Simulation summary

Within r2SCAN+rVV10, Si0.92Ge0.08O2 glass (remark: a learned potential made the glass; the cells have voids) is found to have an electronic dielectric constant of 2.18 and an ε_s of 3.95. amorphous Al54Ba25Si16Zr5 oxide was studied in r2SCAN+rVV10 (remark: a learned potential made the glass), where its electronic dielectric constant equals 2.81 and its ε_s equals 9.41. Within r2SCAN+rVV10, (SiO2)0.431(PbO)0.569 glass (remark: a learned potential made the glass) is found to have an electronic dielectric constant of 3.72 and an ε_s of 15.0. Ga0.66In0.34O1.5 glass was studied in r2SCAN+rVV10 (remark: a learned potential made the glass), where its electronic dielectric constant equals 3.91 and its ε_s equals 13.3.